tetragonal Ga2PSb (space group P-4m2) was studied in PET-OMAD-S (machine-learned potential), where its entropy at 298.15 K equals 132.24 J/(mol K).